Fe3 Si5 U2 (Ibam, #72) | DFT-r2SCAN | mean Bader charge (U) 1.44 e | mean Bader charge (Fe) -0.35 e | mean Bader charge (Si) -0.36 e
Bi4 Se1 Y5 (I4/m, #87) | DFT-PBEsol | volume 28.9 Å³ per atom